Calculations on the β-In<sub>0.25</sub>Ga<sub>1.75</sub>O<sub>3</sub>/β-Ga<sub>2</sub>O<sub>3</sub> heterojunction, coherently strained to (001)-oriented β-Ga<sub>2</sub>O<sub>3</sub> with a dielectric-dependent hybrid with spin–orbit coupling (remark: this method failed a lab check: barrier for holes) yield a valence band offset E<sub>v</sub>(β-In<sub>0.25</sub>Ga<sub>1.75</sub>O<sub>3</sub>) − E<sub>v</sub>(β-Ga<sub>2</sub>O<sub>3</sub>) of 0.010 eV.
With r²SCAN, we obtain for HfIn<sub>2</sub>O<sub>5</sub> (space group Pnma) a zz component of the Hf electric-field-gradient tensor in its principal axis system of -16.1 ×10²¹ V/m², a Hf quadrupolar asymmetry parameter η<sub>Q</sub> of 0.50, a magnitude of the Hf quadrupole coupling constant of 1314 MHz and a highest pure quadrupole resonance frequency of hafnium of 274 MHz.